{"formula": "Cs2Li2HfO4", "sg": "Cmce", "xc": "HSE06", "V/N [A^3/atom]": 19.6}
{"formula": "rhombohedral Zn8Pt6Mg", "sg": "R-3", "xc": "r2SCAN", "V/N [A^3/atom]": 16.2}
{"formula": "Ge3Sn3Se2Te4", "sg": "C2/m", "xc": "HSE06", "V/N [A^3/atom]": 28.3}
{"formula": "orthorhombic Sc4Te3Se", "sg": "Cmmm", "xc": "PET-MAD-S 1.6 (machine-learned potential)", "V/N [A^3/atom]": 24.1}
{"formula": "tetragonal NpCuF6", "sg": "I4/m", "xc": "r2SCAN", "V/N [A^3/atom]": 17.4}
{"formula": "K2U2ZrSe6", "sg": "C2/m", "xc": "r2SCAN+rVV10", "V/N [A^3/atom]": 30.6}
{"formula": "ScNb2C2", "sg": "C2/c", "xc": "r2SCAN", "V/N [A^3/atom]": 13.8}
{"formula": "trigonal Sn2CeBa3O9", "sg": "P-3m1", "xc": "r2SCAN", "V/N [A^3/atom]": 15.2}
{"formula": "monoclinic Hf4N3", "sg": "C2/m", "xc": "r2SCAN", "V/N [A^3/atom]": 13.2}
{"formula": "monoclinic Zn2HgCdS4", "sg": "Cm", "case": "+0.75% uniaxial strain along [010]", "xc": "PBEsol", "V/N [A^3/atom]": 22.0}
{"formula": "triclinic Be4Mg2SeS5", "sg": "P1", "xc": "PBEsol", "V/N [A^3/atom]": 17.1}
{"formula": "Hf2Rh2Sn", "sg": "P4/mbm", "xc": "r2SCAN", "V/N [A^3/atom]": 18.3}
{"formula": "Gd2Si0.375Ge0.625O5", "sg": "P21/c", "case": "random alloy", "xc": "r2SCAN", "V/N [A^3/atom]": 13.4}
{"formula": "Ba3Ag2Sb4", "sg": "C2/m", "xc": "PBEsol", "V/N [A^3/atom]": 31.8}
{"formula": "orthorhombic AlPt2", "sg": "Pnma", "case": "+1% biaxial strain in the (100) plane", "xc": "PET-OMat-S (machine-learned potential)", "V/N [A^3/atom]": 15.1}
{"formula": "orthorhombic TaCeC2", "sg": "Pnma", "xc": "r2SCAN", "V/N [A^3/atom]": 14.3}